Simulation summary

DFT-PBEsol run on Ni2BiSbP2 (P2_1) finished: unit cell volume = 202.9 Å³, number of atoms in the cell = 12, volume per atom = 16.91 Å³
PET-OMat-S (machine-learned potential) run on Ba2IrCuO6 (Fm-3m) finished: unit-cell volume (40 atoms) = 547.1 Å³, volume per atom = 13.68 Å³
r²SCAN+rVV10 run on C16H13BrOS (Cc) finished: volume of the unit cell (Z = 4) = 1326 Å³
r²SCAN+rVV10 run on SnGe3Pb3C3 (R3m) finished: unit cell volume (hexagonal axes) = 592.3 Å³, number of formula units Z = 3
DFT-r2SCAN run on ScZr3Ga2 (P-4m2) finished: cell volume V = 123.6 Å³, number of formula units Z = 1
DFT-HSE06 run on ZrNb2Si2C5 (P3m1) finished: volume of the unit cell = 129.1 Å³, number of atoms in the cell = 10
r²SCAN+rVV10 run on Cd4TeSe3 (P-43m) finished: unit cell volume = 239.1 Å³, number of formula units Z = 1
DFT-r2SCAN run on V5CoGa4 (P4/m) finished: unit cell volume (Z = 1) = 135.8 Å³
DFT-r2SCAN run on TiWMo2Si2Ge6 (Imm2) finished: cell volume V = 355.2 Å³, number of formula units Z = 2
DFT-r2SCAN run on CeCr2Al20 (Fd-3m) finished: cell volume V = 2972 Å³, number of formula units Z = 8
DFT-r2SCAN run on BeHg3S4 (I-42m) finished: cell volume (Z = 2) = 358.6 Å³
DFT (LDA) run on SrSn2S3 (C2/m) finished: unit cell volume = 295.3 Å³, number of formula units Z = 2